Calculated properties

According to N12, K<sub>2</sub>ZrTaS<sub>6</sub> (Fm-3m) has a bulk elastic modulus of 78 GPa. According to r2SCAN+rVV10, ScInHfS<sub>5</sub> (P-1) has a calculated band gap of 1.17 eV. At the r2SCAN shifted to the HSE06 gap level, Mg3PN (P4/mbm) shows a RI (long-wavelength limit) of 2.74, an electronic dielectric constant of 7.49, a refractive index at 589 nm of 3.01, a long-wavelength birefringence of 0.025, a birefringence Δn at 589 nm of 0.029 and a direct-transition absorption onset at α = 1 × 10⁴ cm⁻¹ of 2.40 eV. According to r2SCAN+D4, Ga<sub>4</sub>Se<sub>3</sub>S (P6<sub>3</sub>mc) has a shear modulus of 20 GPa and a Young modulus of 49 GPa. At the r2SCAN meta-GGA level, pyrochlore Cd<sub>2</sub>Os<sub>2</sub>O<sub>7</sub> shows a mean atoms-in-molecules (AIM) basin volume for Cd of 14.6 Å³, a mean atoms-in-molecules (AIM) basin volume for Os of 10.5 Å³ and a mean atoms-in-molecules (AIM) basin volume for O of 11.7 Å³. According to r2SCAN+rVV10, cubic TaC(100) covered by cubic ZrO<sub>2</sub>(111) (distorted by relaxation) (remark: it rests on a soft mode; an idealized interface; this method failed its lab check) has an inverse interface capacitance (electronic and ionic response) of -0.1 m²/F and a relaxed-ion equivalent oxide thickness change ΔEOT of 0.0 angstrom. According to r2SCAN meta-GGA, Sc<sub>6</sub>GeSe<sub>3</sub>S<sub>2</sub> (C2/m) has a real part of the dielectric function at 633 nm of 3.0 and an ε″(633 nm) of 5.4. At the r2SCAN with HSE06 band edges level, N on O's site in Mg5(BO3)3F (Pnma) (site 8d at 0.05 0.55 0.74) shows an ε(0/−) − E<sub>v</sub> of 2.99 eV and an E<sub>c</sub> − ε(0/−) of 4.28 eV. According to r2SCAN meta-GGA, M'-fergusonite HoTaO<sub>4</sub> (remark: 4f levels left out) has an energy above the hull (EAH) of 0.0 meV per atom, a crystal density of 9.39 g/cc and a ΔE<sub>f</sub> with SOC of -3.575 eV atom⁻¹. At the r2SCAN meta-GGA level, Cu<sub>3</sub>S<sub>2</sub> (P-42<sub>1</sub>m) shows a stiffness matrix element C<sub>11</sub> of 153 GPa, a stiffness matrix element C<sub>12</sub> of 67.4 GPa, a stiffness matrix element C<sub>13</sub> of 83.5 GPa, a stiffness matrix element C<sub>33</sub> of 135 GPa, a stiffness matrix element C<sub>44</sub> of 31.3 GPa and a stiffness matrix element C<sub>66</sub> of 25.8 GPa. At the r2SCAN meta-GGA level, Zr<sub>3</sub>Cu<sub>4</sub>Ga<sub>2</sub> (C2/m) shows a volume-normalized absorption cross section of a small nanosphere in water (400–700 nm) of 17 μm²/μm³ and a volume-normalized absorption cross section of a small nanosphere in water (700–1350 nm) of 6.0 μm²/μm³. At the r2SCAN+rVV10 level, Y<sub>2</sub>Hf<sub>2</sub>O<sub>5</sub>Se<sub>2</sub> (I4/mmm) shows a bulk elastic modulus of 129 GPa. According to r2SCAN meta-GGA, SrMg<sub>3</sub>Au (P2<sub>1</sub>/m) has a N(E<sub>F</sub>) with SOC of 0.50 per eV per atom. According to DFT (PBEsol), Ga2Al3PAs4 (Imm2) has a mean atomic volume of 22.3 Å^3/atom. At the r2SCAN+SOC level, the Cu<sub>La</sub><sup>0</sup> defect in LaCu<sub>2</sub>GeSi (I4mm) (simulation box of 25 atoms) shows a density of states within about 0.4 eV of the Fermi energy of 0.318 states/eV per atom. At the r2SCAN+rVV10 level, AgHg<sub>2</sub>AlTe<sub>4</sub> (I-42m) shows a d<sub>NN</sub>(Al–Te) of 2.63 angstrom, a d<sub>NN</sub>(Ag–Te) of 2.78 angstrom and a d<sub>NN</sub>(Hg–Te) of 2.82 angstrom. According to r2SCAN meta-GGA, La<sub>2</sub>Ag<sub>3</sub>ZnAl<sub>4</sub> (P-4m2) has a DOS at E<sub>F</sub> of 0.50 per eV per atom. According to r2SCAN meta-GGA, Sc<sub>5</sub>NbZn<sub>4</sub> (P4/mmm) has a bulk elastic modulus of 87 GPa. According to r2SCAN meta-GGA, La<sub>5</sub>P<sub>4</sub>S (Immm) has a bulk resistivity at room temperature of 26.0 uOhm cm. According to HSE06 hybrid DFT, CaAgZnSi<sub>2</sub> (I-4m2) has a bulk elastic modulus of 77 GPa. According to r2SCAN meta-GGA, YCu<sub>3</sub> (Pmmn) has an electric field gradient V<sub>zz</sub> at Y of 1.64 ×10²¹ V/m² and an EFG asymmetry parameter η at the Y site of 0.10. According to r2SCAN meta-GGA, ScRu<sub>2</sub>Si (P4/mmm) has a CIE 1976 lightness of 70, a CIELAB a* (+ red, − green) of -1, a CIELAB yellow-blue coordinate b* of -2 and a CIELAB chroma C* of 2. According to HSE06 hybrid DFT, CuRe<sub>2</sub>O<sub>8</sub> (P-1) has a maximum magnitude of the atomic-sphere moment μ(Cu) of 0.79 μ_B. According to r2SCAN meta-GGA, V2WSi2 (P4/mbm) has a N(E<sub>F</sub>) with SOC of 0.70 per eV per atom and a spin-orbit-corrected cohesive energy E<sub>coh</sub> of 5.63 eV atom⁻¹.